We ran r2SCAN on NbRu6Ga5 (space group Cmmm) (remark: metallic, and in good metals electrons carry most of the heat) and found that its bulk over shear modulus is 2.20, its longitudinal sound speed is 5.99 km/s, its transverse sound speed is 3.18 km/s, its mean sound speed is 3.56 km/s, its Debye temperature is 441 K and its minimum lattice thermal conductivity is 1.2 W/(m K).
We ran LDA on Nb2TaC3 (space group Immm) and found that its density of states within about 0.2 eV of the Fermi level is 0.339 states/eV per atom.
We ran r2SCAN on PbGe2Si2 (space group R3m) (remark: without LO-TO splitting) and found that its highest zone-center phonon is 379 cm⁻¹.
We ran r²SCAN+rVV10 on amorphous W36Nb31Ta28Pb5 oxide (remark: a learned potential made the glass; the cells have voids) and found that its harmonic heat capacity (500 K) is 0.397 J/(g K) and its harmonic heat capacity (600 K) is 0.412 J/(g K).